Computed values

We ran r2SCAN meta-GGA on LaNi4Al (Cmmm) and found that its field gradient Vzz (La) is 6.88 ×10²¹ V/m², its field gradient's asymmetry (La) is 0.88, its quadrupole coupling size (La) is 34.3 MHz, its highest NQR line (La) is 6.73 MHz, its field gradient Vzz (Al) is 2.31 ×10²¹ V/m² and its field gradient's asymmetry (Al) is 0.86.
When monoclinic Ga2AlTe3 (C2/m) is calculated with r²SCAN + spin-orbit coupling, the undoped carriers of each sign (900 K) is 1e+16 per cm³.
We ran r²SCAN+rVV10 on ZnIn2TeS3 (P2/m) (at 600 K) and found that its lattice thermal conductivity within one 100 nm grain (a) is 1.7 W/(m K), its lattice thermal conductivity within one 100 nm grain (b) is 2.2 W/(m K) and its lattice thermal conductivity within one 100 nm grain (c) is 0.50 W/(m K).
We ran r²SCAN+rVV10 on monoclinic PdPtTe4 (P2/m) and found that its elastic constant (C46) is -13.7 GPa.
We ran r²SCAN shifted to the HSE06 gap on BaSrCaMgSi2O8 (P3m1) and found that its refractive index at long wavelengths is 1.75, its electronic permittivity is 3.06, its refractive index at 589 nm is 1.77, its birefringence at long wavelengths is 0.039, its birefringence at 589 nm is 0.040 and its Abbe number is 59.
When Ni2ZrAl (Fm-3m) is calculated with r²SCAN+D3, the lattice constant a is 6.053 Å. In experiments on Ni2ZrAl (Fm-3m), a = 6.123 Å (Cu2MnAl type).
We ran r2SCAN meta-GGA on a Si–Al defect pair (SiGe–AlGe) in Ge and found that its lowest energy found relative to the nearest pair (charge -1, 4.01 Å apart) is -0.06 eV, its lowest energy found relative to the nearest pair (charge -1, 4.71 Å apart) is -0.05 eV and its lowest energy found relative to the nearest pair (charge -1, 5.68 Å apart) is -0.05 eV.
When hexagonal InTa3S6 (P63/mcm) is calculated with r2SCAN meta-GGA, the permittivity at 633 nm (ε1) is 8.6 and the permittivity at 633 nm (ε2) is 1.1.
We ran r2SCAN meta-GGA on monoclinic Ni4PtSe8 (C2/m) and found that its states at the Fermi level per eV per atom of its element (Ni 3d) is 0.64, its states at the Fermi level per eV per atom of its element (Pt 5d) is 0.40 and its states at the Fermi level per eV per atom of its element (Se 4p) is 0.48.
When orthorhombic TaRh5 (Cmmm) is calculated with r2SCAN meta-GGA, the elastic constant (C44) is 185 GPa, the elastic constant (C55) is 194 GPa and the elastic constant (C66) is 182 GPa.
We ran r2SCAN meta-GGA on orthorhombic Fe5Ir7 (Cmmm) and found that its elastic constant (C11) is 477 GPa, its elastic constant (C12) is 112 GPa, its elastic constant (C13) is 196 GPa, its elastic constant (C22) is 489 GPa, its elastic constant (C23) is 194 GPa and its elastic constant (C33) is 397 GPa.
When C15 LaMg2 is calculated with r2SCAN meta-GGA, the unscreened plasma energy of free electrons is 3.41 eV, the lowest plasmon is 4.43 eV, the width of clear window above plasmon is 0.00 eV, the plasmonic quality −ε1/ε2 at 633 nm is 0.79, the sunlight absorbed by an opaque piece is 32 % and the daylight through a 10 nm film is 31 %.
When electrons in BaSr5Te6 (C2/m) is calculated with HSE06 + spin-orbit coupling, the Seebeck coefficient at 900 K (doping 1e+18 per cm³) is -619 μV/K, the Seebeck coefficient at 900 K (doping 1e+19 per cm³) is -421 μV/K, the Seebeck coefficient at 900 K (doping 1e+20 per cm³) is -228 μV/K and the Seebeck coefficient at 900 K (doping 1e+21 per cm³) is -75 μV/K.
When monoclinic GaAl2Sb3 (Cc) is calculated with r²SCAN + spin-orbit coupling (remark: The undoped crystal's own electrons and holes change the coefficient by 10 μV/K or more up to 10¹⁸ per cm³ at 900 K, and the second set's often at heavier doping and lower temperature too. Those values hang on the gap, and on giving electrons and holes the same relaxation time. r2SCAN usually makes a gap too narrow. HSE06 gives these bands a gap of 1.35 eV), the undoped conductivity over relaxation time (best conducting, 600 K) is 0.00033 ×10¹⁸ per Ω m s, the undoped conductivity over relaxation time (best conducting, 900 K) is 0.020 ×10¹⁸ per Ω m s, the undoped conductivity over relaxation time (second, 600 K) is 0.00028 ×10¹⁸ per Ω m s, the undoped conductivity over relaxation time (second, 900 K) is 0.017 ×10¹⁸ per Ω m s, the undoped conductivity over relaxation time (third, 600 K) is 0.00027 ×10¹⁸ per Ω m s and the undoped conductivity over relaxation time (third, 900 K) is 0.017 ×10¹⁸ per Ω m s.
When Nb at the Zr position (NbZr) in tetragonal HfZr3O8 (I-42m) (site 4d at 0 0.5 0.25) is calculated with HSE06 hybrid DFT, the zero phonon line (hole capture at charge 0) is 3.91 eV, the relaxation energy (hole capture at charge 0) is 1.11 eV, the mean phonon energy (hole capture at charge 0) is 71 meV, the lower bound on the Huang Rhys factor (hole capture at charge 0) is 15.7, the classical barrier to nonradiative capture (hole capture at charge 0) is 1.76 eV and the emission peak if radiative (hole capture at charge 0) is 2.80 eV.
We ran DFT (PBEsol) on tetragonal Pt5Cu (P4/mmm) and found that its resistivity from phonons at 300 K (in the basal plane) is 11.63 μΩ cm, its resistivity from phonons at 300 K (along c) is 14.48 μΩ cm, its electron-phonon coupling constant λ is 0.480 and its electrons' mean free path at 300 K is 5.697 nm.
When tetragonal Fe2Al (I41/amd) is calculated with r2SCAN meta-GGA, the site moments (Al) is -0.13 μB.
We ran HSE06 hybrid DFT on tetragonal CaSn2Sb (P4/mmm) (-4.5% biaxial strain in the (001) plane) and found that its lowest optical phonon at the zone centre (negative if imaginary) is 42.63 cm⁻¹.
When monoclinic Pd2Ni3In2 (C2/m) is calculated with r2SCAN meta-GGA, the volume is 14.4 Å³/atom.
When TiN (+1.5% biaxial strain in the (001) plane, other dimensions held) is calculated with GFN1-xTB (tight binding), the energy relative to the unstrained cell is 7.674 meV/atom and the mean in-plane stress, positive in tension is 7.445 GPa.
When 3R-MoS2 (R3m) is calculated with r²SCAN+D3(BJ), the lowest optical phonon at the zone centre (negative if imaginary) is 289.4 cm⁻¹.
We ran r²SCAN+rVV10 on Rb2ZnSiTe4 (I-42m) and found that its hole mass (in the ab plane) is 0.74 m_e and its hole mass (along c) is 0.91 m_e.
We ran r2SCAN meta-GGA on the orthorhombic YPdSn (001) surface (Pnma) (outermost layer Y, subsurface PdSn) and found that its surface energy is 1.46 J/m2.
We ran r²SCAN+D3(BJ)-ATM on orthorhombic YGaO3 (Pcca) and found that its volume is 12.5 Å³/atom.